Simulation summary

Compound, Space group, Method, Unit cell volume [Å³], Number of formula units Z
La3Mg4Sb5O21, P1, r2SCAN+U, 834.9, 2